Simulation summary

Crystal	Space group	Functional	Constant-volume specific heat (Cv, 298 K) [kJ/(kg K)]
Rb₄In₂S₅	P1̄	r2SCAN+rVV10	0.355
NiIn2GeO6	R3	r2SCAN+U	0.416
Sr₆N₂Te₃	I4/mmm	r2SCAN+rVV10	0.275
LaSbF₈	P2₁/m	r²SCAN	0.503
half-Heusler TaFeSb	F4̄3m	r²SCAN	0.192
Ti₃W(PO₄)₆	R3	r²SCAN	0.602
ZrV₂Se₄	Cm	r²SCAN	0.323
Sr₂Ti₄O₉F₂	C2/m	r²SCAN	0.601
MgZnCoF₆	P3̄1c	r2SCAN+U	0.721
Na₂ZnPt₂O₆	C2/m	r²SCAN	0.355
Ba₃Te₂Se	P3̄m1	r2SCAN+rVV10	0.197
monoclinic ZrO₂	P2₁/c	r²SCAN	0.457
SrTi₄O₈	P1̄	r2SCAN+U	0.601
In₂SnTeO₈	Cmmm	r²SCAN	0.370
BaCaSn	Pnma	r²SCAN	0.247
Sr₂FeO₃	Immm	r2SCAN+U	0.463